Computed values

| crystal | symmetry | functional | result |
|---|---|---|---|
| triclinic Bi$_{2}$Ge$_{2}$Hg | No. 1 | r2SCAN+rVV10 | unit cell volume (Z = 16) 2350 Å³; volume per atom 29.38 Å³ |
| PbFeO(BO3) | Pnma | BEEF-vdW | unit cell volume (28 atoms) 365.4 Å³ |
| tetragonal CaPtRhSi$_{2}$ | No. 119 | r2SCAN meta-GGA | unit cell volume 168.1 Å³; number of formula units Z 2 |
| MgCdZnO3 | Cm | SevenNet-l3i5 (machine-learned potential) | unit cell volume (Z = 4) 330.5 Å³; volume per atom 13.77 Å³ |
| Ca6PSbCl6 | P4/mmm | GGA-PBE | unit cell volume (Z = 1) 400.7 Å³ |
| Eu$_5$Nb$_4$O$_{16}$(AsO$_4$) | C2/c, monoclinic | r2SCAN meta-GGA | unit cell volume (120 atoms) 1532 Å³ |
| cubic potassium zinc fluoride | - | PET-OMat-S (machine-learned potential) | unit cell volume (5 atoms) 70.48 Å³; volume per atom 14.10 Å³ |
| hexagonal CdLuPd | No. 189 | r2SCAN meta-GGA | unit cell volume 185.3 Å³; number of atoms in the cell 9; volume per atom 20.59 Å³ |